Calculated properties

1. Y4UP5 (Immm): DFT (r2SCAN) ρλ along the worst axis 87.5 ×10⁻¹⁶ Ω m²